| Compound | Symmetry | System | Theory | Remark | Result |
|---|---|---|---|---|---|
| Zr3Rh2PdZnAl2 | Amm2, #38 | - | DFT-r2SCAN | - | elastic constant C11 168 GPa; elastic constant C12 139 GPa; elastic constant C13 133 GPa; elastic constant C22 220 GPa; elastic constant C23 111 GPa; elastic constant C33 226 GPa |
| MgIrIn | Fddd | - | DFT-r2SCAN | - | D(E_F) with spin-orbit interaction 0.37 per eV per atom |
| Sr2AgSi3 | Fmmm | - | DFT-r2SCAN | - | reflectance at 450 nm 45 %; reflectance at 550 nm 39 %; reflectance at 633 nm 36 %; reflectance at 650 nm 36 % |
| GaP(110) with a Ga2Te5(101) overlayer | - | - | r²SCAN+rVV10 with HSE06 band edges | - | E_v(film) - E_v(substrate) 0.18 eV; E_c(film) - E_c(substrate) -0.54 eV |
| Cu2ZrBi2 intermetallic | P-3m1, #164 | - | DFT-HSE06 | without LO-TO splitting | top zone-centre optical mode 201 cm-1 |
| MnCoPd2Ni2 intermetallic | P2/m, #10 | [010] axis strained uniaxially by +1.5% | DFT-HSE06 | doubtful | cell volume per atom 13.7 Å³ per atom |
| Ga2SeS | R3m, #160 | - | r²SCAN+D3(BJ) | - | frequency of the lowest Γ-point optical mode (negative values denote imaginary frequencies) 20.43 cm-1 |
| Sr2YZn6 | P6/mmm | - | DFT-r2SCAN | - | NN Zn–Zn separation 2.55 angstrom; shortest Y–Zn distance 3.22 angstrom; shortest Sr–Zn distance 3.28 angstrom |
| Cd4Mg3ZnS2Te6 | Cm, #8 | under +4.5% shear between [010] and [100] | PET-OMAD-S (machine-learned potential) | - | E_strain 2.296 meV atom⁻¹; τ_shear 0.522 GPa |
| scandium platinum antimonide (ScPt5Sb) | P4/mmm, #123 | - | DFT-r2SCAN | - | D(E_F) with spin-orbit interaction 0.11 per eV per atom |
| WMoPt2 intermetallic | Pmm2, #25 | - | HSEsol | - | computed energy gap 0.00 eV |
| Ba2AlSiP | P21/m, #11 | - | r²SCAN+rVV10 shifted to the HSE06 gap | - | refractive index n in the crystallographic c direction at λ = 589 nm 3.13; refractive index n at 589 nm for polarisation normal to (100) 3.40; index of refraction along b at a wavelength of 589 nm 3.94 |